compound & space group & case & functional & result \\
\hline
NdCu6In6 & Immm, #71 & - & DFT (r2SCAN) & shear modulus 55 GPa; Young's modulus 139 GPa \\
Hg3Al3S3I2Br & P31m, #157 & - & DFT-PBEsol & mean electron effective mass 0.24 electron masses \\
Mg2VNi9 & P4/mmm, #123 & - & DFT (r2SCAN) & unscreened plasma energy of free electrons 2.94 eV; least unscreened plasma energy over polarisations 2.34 eV; lowest plasmon 10.64 eV; plasmonic quality −ε1/ε2 at 633 nm 0.47; sunlight absorbed by an opaque piece 31 %; daylight through a 10 nm film 15 % \\
Y2ScCS2 & P63/mmc, #194 & - & DFT-PBEsol & bulk modulus 109 GPa \\
AtCl3 & Cmc21, #36 & +1.8% shear, axes [100] and [001] & r2SCAN+D3(BJ) & lowest optical phonon at the zone centre (negative if imaginary) 28.17 cm⁻¹ \\
AgCO3 & Cmcm & - & DFT (r2SCAN) & density 4.09 g/cm³; energy above competing phases 32 meV/atom; cohesive energy 4.67 eV/atom \\
ordered Y2Si0.5Ge1.5O7 & Pm, #6 & - & DD-RSH-CAM & computed band gap 7.82 eV \\
Cu3Ga2P4 & P3m1, #156 & - & r2SCAN+rVV10 & formation energy -0.26 eV per atom \\